DFT results

Calculations on Al2O3 with an AgAl overlayer with r2SCAN with HSE06 band edges (remark: a learned potential made the glass; doubtful) yield a Schottky barrier to the valence band of 4.63 eV.
Calculations on the Zr self-interstitial (Zr_i) in barium zirconium oxide (I4/mcm) with r2SCAN with HSE06 band edges (remark: further charges may be stable) yield an acceptor level (0/-1) above Ev of 4.23 eV and a double acceptor level (-1/-2) above Ev of 4.50 eV.
Calculations on CuTaO3 (C2/m) (temperature: 300) with Boltzmann equation in the hybrid HSE06 yield a phonon thermal conductivity κph in the direction where it is lowest, from the Boltzmann equation with HSE06 at 300 K of 2.84 W/m·K, a κL,max/κL,min at 300 K (HSE06, BTE) of 2.45, a mean phonon Γ/ω (HSE06, 300 K) of 2.2 % and a fraction of the lattice thermal conductivity due to wave-like tunneling at 300 K with the HSE06 hybrid functional of 7.00 %.
Calculations on Hf3O3N2 (Cm) with r²SCAN yield an E_above_hull of 58 meV/atom, an atomisation energy per atom of 7.58 eV atom⁻¹, a volumetric mass density of 9.08 g/cm^3 and a formation energy per atom including spin-orbit coupling of -2.926 eV atom⁻¹.
With MACE-MPA-0 (machine-learned potential), we obtain for ordered InAs0.8P0.2 (Imm2) a shear modulus (VRH average) of 22.25 GPa, a Hill-averaged Young's modulus of 58.95 GPa, a frequency of the highest optical mode at Γ in the computed cell of 303.0 cm^-1, a Poisson's ratio νH in the Hill approximation of 0.325, a Vickers hardness (empirical model) of 3.359 GPa and a longitudinal sound velocity vl (polycrystalline) of 4.070 km s⁻¹.
Calculations on HfAuAl (F-43m) with DFT-LDA yield a lowest zone-centre optic mode frequency (negative when imaginary) of 169.7 cm^-1.
Calculations on the (100) face of BaLa2NiO5 (Immm) (terminated by BaLa2NiO5 over BaLa2NiO5) with r2SCAN+U yield a γ_surf of 1.10 J/m².
Calculations on the (21-1) surface of GeSi15 (P-1) (ending in GeSi15 over GeSi15, from the bulk band edges) with HSE yield a surface ionization potential (IP) of 5.30 eV.
With r²SCAN, we obtain for Sc4FeIn3 (P4/mmm) a d ln M/d ln V of 1.32 and a bulk modulus of elasticity of 74.5 GPa.
Calculations on Ca2FeWO6 (Fm-3m) with v2-sregTM yield a calculated band gap of 0.00 eV.
Calculations on hohmannite (Fe2O(SO4)2·8H2O) with r2SCAN+U+rVV10 yield an E_above_hull of 4 meV/atom and a volumetric mass density of 2.35 g/cm^3. Experimentally, it has a density of 2.28 g/cm³ (hohmannite, X-ray cell).
With r²SCAN, we obtain for CoRh (Pnma) an atomic volume of 12.6 Å³/atom.
Calculations on Nb4Ir5Sb5 (I-4) with r²SCAN yield an E_above_hull of 0.0 meV/atom, an atomisation energy per atom of 5.91 eV atom⁻¹, a volumetric mass density of 10.93 g/cm^3 and a formation energy per atom including spin-orbit coupling of -0.605 eV atom⁻¹.
Calculations on PdAgZn2 (P2/m) with r²SCAN yield a main component Vzz of the EFG tensor at Pd of -1.99 ×10²¹ V/m², an electric field gradient asymmetry η at the palladium nucleus of 0.86, a magnitude of the Pd quadrupole coupling constant of 31.8 MHz, a highest pure quadrupole resonance frequency of palladium of 8.60 MHz, a main component Vzz of the EFG tensor at Ag of 2.17 ×10²¹ V/m² and an electric field gradient asymmetry η at the silver nucleus of 0.38.
Calculations on Rb2AuSb (Cmcm) with r2SCAN+rVV10 shifted to the HSE06 gap yield a refractive index in the long-wavelength limit of 2.66, a high-frequency dielectric constant of 7.10, a RI at 589 nm of 3.46, a Δn (long-wavelength limit) of 0.539, a Δn at 589 nm of 0.940 and a direct absorption onset at α = 1 μm⁻¹ of 2.08 eV.
Calculations on Li3VO4·8H2O (P1) with r2SCAN and r2SCAN+rVV10 yield a largest linear electro-optic coefficient of 2.87 pm/V, a (n³r)_max of 10.5 pm/V and a max. EO figure of merit n³r/εr (εr parallel to the field) of 2.02 pm/V.
Calculations on Zr4P2Se3S (Pm) (-0.75% uniaxial strain along [100]) with r2SCAN+D3(BJ) yield a lowest zone-centre optic mode frequency (negative when imaginary) of 91.37 cm^-1.
With r2SCAN with HSE06 band edges, we obtain for Br at the S position (Br_S) in arsenopyrite-type FeSbS a donor level (+1/0) above Ev of 0.70 eV, a donor level (+1/0) below Ec of 0.62 eV, an acceptor level (0/-1) above Ev of 1.26 eV and an acceptor level (0/-1) below Ec of 0.05 eV.
Calculations on Ga2SiO4F2 (Pnma) with r²SCAN yield a pressure coefficient of the band gap dE_g/dP of 57.5 meV/GPa, a calculated hydrostatic deformation potential of the gap (dE_g/dlnV) of -8.56 eV, a calculated dE_g^dir/d ln V of -8.56 eV and a bulk modulus of elasticity of 149 GPa.
Calculations on Ce3ON2 (Immm) with r²SCAN yield a Drude plasma energy ħΩ_p of 3.31 eV, an RMS Fermi velocity of 4.24 ×10⁵ m/s, a product of electrical resistivity ρ and carrier mean free path λ of 21.9 ×10⁻¹⁶ Ω m², a minimum unscreened plasma frequency of 3.00 eV, a Drude plasma energy (maximum over directions) of 3.77 eV and a ρ × λ (best axis) of 17.3 ×10⁻¹⁶ Ω m².
Calculations on LaSc3Zn2 (P4/mmm) with r²SCAN yield a shear modulus μ of 39.9 GPa, a Young's modulus (Y) of 97.0 GPa, a negative ratio of transverse to axial strain of 0.22, a volumetric mass density of 5.00 g/cm^3, a bulk modulus of elasticity of 56.9 GPa and a universal anisotropy of 0.51.
Calculations on Tl3Bi2MnSe6 (C2/m) with r2SCAN+rVV10 yield a calculated band gap of 0.00 eV.
Calculations on La2YO3 (P-3m1) (+1.2% biaxial strain in the (0001) plane) with WC yield a density of states within about 0.2 eV of the Fermi energy of 0.463 states/eV per atom.
Calculations on Si at the Ga position (Si_Ga) in monoclinic digallium trisulfide (site 4a at 0.16 0.4 0.49, in the growth that favours it most) with r2SCAN with HSE06 band edges (remark: further charges may be stable) yield a midgap formation energy of 0.72 eV.